Computed values

HSE06 hybrid DFT gives calcium magnesium dicarbonate [R32, No. 155] a computed least direct gap of 7.25 eV.

r2SCANh gives TlBO<sub>3</sub> [R-3c, No. 167] a computed least direct gap of 2.68 eV, a computed band gap with spin-orbit coupling of 2.09 eV, a density of 7.68 g/cm³ and an energy above competing phases of -39 meV/atom.

HSE06 hybrid DFT predicts that Cs<sub>2</sub>NiAs<sub>2</sub> [Pmma, No. 51] has a computed least direct gap of 1.81 eV.

HSE06 hybrid DFT predicts that CoTeCl [P63/mmc] has a computed least direct gap of 2.47 eV.

HSE06 hybrid DFT gives SrCuSbOSe<sub>2</sub> [P2<sub>1</sub>/m, No. 11] a computed least direct gap of 2.06 eV.

HSE06 hybrid DFT gives OsAsTe [P2<sub>1</sub>/c, No. 14] a computed least direct gap of 2.20 eV.

HSEsol gives RaAl<sub>2</sub>Se<sub>4</sub> [P2/m, No. 10] a computed least direct gap of 3.41 eV, a density of 4.50 g/cm³ and an energy above competing phases of 106 meV/atom.

HSE06 hybrid DFT gives Lu2BiO2F5 [Imm2] a computed least direct gap of 5.77 eV, a density of 8.99 g/cm³ and an energy above competing phases of 202 meV/atom.